- Ba4LaTa3O12 (Im-3m): r2SCAN meta-GGA optical absorption per unit volume of a small spherical particle in water between 400 and 700 nm 3.4 μm²/μm³, optical absorption per unit volume of a small spherical particle in water between 700 and 1350 nm 28 μm²/μm³
- Ti3CO3 (P21/m): r2SCAN meta-GGA optical absorption per unit volume of a small spherical particle in water between 400 and 700 nm 23 μm²/μm³, optical absorption per unit volume of a small spherical particle in water between 700 and 1350 nm 11 μm²/μm³
- Ta3Nb4Mo2 (C2/m): r2SCAN meta-GGA optical absorption per unit volume of a small spherical particle in water between 400 and 700 nm 12 μm²/μm³, optical absorption per unit volume of a small spherical particle in water between 700 and 1350 nm 4.7 μm²/μm³
- MoMn2GeN (P4/mmm): r2SCAN meta-GGA optical absorption per unit volume of a small spherical particle in water between 400 and 700 nm 15 μm²/μm³, optical absorption per unit volume of a small spherical particle in water between 700 and 1350 nm 5.1 μm²/μm³
- BaCaRhGa (R3m): r²SCAN+rVV10 optical absorption per unit volume of a small spherical particle in water between 400 and 700 nm 31 μm²/μm³, optical absorption per unit volume of a small spherical particle in water between 700 and 1350 nm 9.4 μm²/μm³
- Sc2MgSiC (P4/mmm): r2SCAN meta-GGA optical absorption per unit volume of a small spherical particle in water between 400 and 700 nm 12 μm²/μm³, optical absorption per unit volume of a small spherical particle in water between 700 and 1350 nm 4.3 μm²/μm³
- Sr5CaMg6 (Immm): r2SCAN meta-GGA optical absorption per unit volume of a small spherical particle in water between 400 and 700 nm 35 μm²/μm³, optical absorption per unit volume of a small spherical particle in water between 700 and 1350 nm 9.9 μm²/μm³
- Hf2IrAu3 (P4mm): r2SCAN meta-GGA optical absorption per unit volume of a small spherical particle in water between 400 and 700 nm 7.9 μm²/μm³, optical absorption per unit volume of a small spherical particle in water between 700 and 1350 nm 5.3 μm²/μm³
- CoNiPd4 (Cmmm): r2SCAN meta-GGA optical absorption per unit volume of a small spherical particle in water between 400 and 700 nm 15 μm²/μm³, optical absorption per unit volume of a small spherical particle in water between 700 and 1350 nm 3.3 μm²/μm³
- Cu2PdGeS4 (I-42m): r2SCAN meta-GGA optical absorption per unit volume of a small spherical particle in water between 400 and 700 nm 13 μm²/μm³, optical absorption per unit volume of a small spherical particle in water between 700 and 1350 nm 18 μm²/μm³
- Pd9PtGa2 (P4/mmm): r2SCAN meta-GGA optical absorption per unit volume of a small spherical particle in water between 400 and 700 nm 16 μm²/μm³, optical absorption per unit volume of a small spherical particle in water between 700 and 1350 nm 3.2 μm²/μm³
- Mg2NiAu (P4/mmm): r2SCAN meta-GGA optical absorption per unit volume of a small spherical particle in water between 400 and 700 nm 14 μm²/μm³, optical absorption per unit volume of a small spherical particle in water between 700 and 1350 nm 5.1 μm²/μm³
- Ba3ZrRu2O9 (P63/mmc): r2SCAN meta-GGA optical absorption per unit volume of a small spherical particle in water between 400 and 700 nm 7.5 μm²/μm³, optical absorption per unit volume of a small spherical particle in water between 700 and 1350 nm 4.2 μm²/μm³
- BaIrAgGe (P4/nmm): r2SCAN meta-GGA optical absorption per unit volume of a small spherical particle in water between 400 and 700 nm 22 μm²/μm³, optical absorption per unit volume of a small spherical particle in water between 700 and 1350 nm 7.1 μm²/μm³
- WPt6Cu5 (Cmmm): r2SCAN meta-GGA optical absorption per unit volume of a small spherical particle in water between 400 and 700 nm 11 μm²/μm³, optical absorption per unit volume of a small spherical particle in water between 700 and 1350 nm 3.3 μm²/μm³
- Ca4AlSn3 (I4/mcm): r2SCAN meta-GGA optical absorption per unit volume of a small spherical particle in water between 400 and 700 nm 12 μm²/μm³, optical absorption per unit volume of a small spherical particle in water between 700 and 1350 nm 4.3 μm²/μm³
- Ag3Zn3Al2 (C2/m): r2SCAN meta-GGA optical absorption per unit volume of a small spherical particle in water between 400 and 700 nm 9.0 μm²/μm³, optical absorption per unit volume of a small spherical particle in water between 700 and 1350 nm 3.0 μm²/μm³
- MgTaRu2 (Fm-3m): r2SCAN meta-GGA optical absorption per unit volume of a small spherical particle in water between 400 and 700 nm 8.5 μm²/μm³, optical absorption per unit volume of a small spherical particle in water between 700 and 1350 nm 6.8 μm²/μm³
- TiRh2Cu (Pmmn): r2SCAN meta-GGA optical absorption per unit volume of a small spherical particle in water between 400 and 700 nm 7.9 μm²/μm³, optical absorption per unit volume of a small spherical particle in water between 700 and 1350 nm 4.0 μm²/μm³
- GdPd3 (Pm-3m): r2SCAN meta-GGA optical absorption per unit volume of a small spherical particle in water between 400 and 700 nm 7.5 μm²/μm³, optical absorption per unit volume of a small spherical particle in water between 700 and 1350 nm 6.7 μm²/μm³
- AgIn2Se4 (P-42m): r²SCAN+rVV10 optical absorption per unit volume of a small spherical particle in water between 400 and 700 nm 3.9 μm²/μm³, optical absorption per unit volume of a small spherical particle in water between 700 and 1350 nm 14 μm²/μm³
- ScZn4Al (C2/m): r2SCAN meta-GGA optical absorption per unit volume of a small spherical particle in water between 400 and 700 nm 12 μm²/μm³, optical absorption per unit volume of a small spherical particle in water between 700 and 1350 nm 4.3 μm²/μm³
- AuZnGa4 (P222): r2SCAN meta-GGA optical absorption per unit volume of a small spherical particle in water between 400 and 700 nm 5.9 μm²/μm³, optical absorption per unit volume of a small spherical particle in water between 700 and 1350 nm 1.5 μm²/μm³
- YPdGe2 (R-3m): r2SCAN meta-GGA optical absorption per unit volume of a small spherical particle in water between 400 and 700 nm 14 μm²/μm³, optical absorption per unit volume of a small spherical particle in water between 700 and 1350 nm 6.8 μm²/μm³
- Sc2CoZnC (P4/mmm): r2SCAN meta-GGA optical absorption per unit volume of a small spherical particle in water between 400 and 700 nm 14 μm²/μm³, optical absorption per unit volume of a small spherical particle in water between 700 and 1350 nm 7.8 μm²/μm³
- CaLaNi2In4 (Amm2): r2SCAN meta-GGA optical absorption per unit volume of a small spherical particle in water between 400 and 700 nm 15 μm²/μm³, optical absorption per unit volume of a small spherical particle in water between 700 and 1350 nm 6.2 μm²/μm³
- Co2Ni3 (R-3m): r2SCAN meta-GGA optical absorption per unit volume of a small spherical particle in water between 400 and 700 nm 13 μm²/μm³, optical absorption per unit volume of a small spherical particle in water between 700 and 1350 nm 3.4 μm²/μm³
- LaZn5 (P6/mmm): r2SCAN meta-GGA optical absorption per unit volume of a small spherical particle in water between 400 and 700 nm 13 μm²/μm³, optical absorption per unit volume of a small spherical particle in water between 700 and 1350 nm 4.1 μm²/μm³
- Ca2Pd7GaP3 (I-4m2): r2SCAN meta-GGA optical absorption per unit volume of a small spherical particle in water between 400 and 700 nm 21 μm²/μm³, optical absorption per unit volume of a small spherical particle in water between 700 and 1350 nm 6.5 μm²/μm³
- HfTiIr2 (Cmcm): r2SCAN meta-GGA optical absorption per unit volume of a small spherical particle in water between 400 and 700 nm 12 μm²/μm³, optical absorption per unit volume of a small spherical particle in water between 700 and 1350 nm 4.5 μm²/μm³
- CaPd2Sb2 (I4/mmm): r2SCAN meta-GGA optical absorption per unit volume of a small spherical particle in water between 400 and 700 nm 19 μm²/μm³, optical absorption per unit volume of a small spherical particle in water between 700 and 1350 nm 10 μm²/μm³
- TiCrMnAl (F-43m): r2SCAN meta-GGA optical absorption per unit volume of a small spherical particle in water between 400 and 700 nm 11 μm²/μm³, optical absorption per unit volume of a small spherical particle in water between 700 and 1350 nm 3.2 μm²/μm³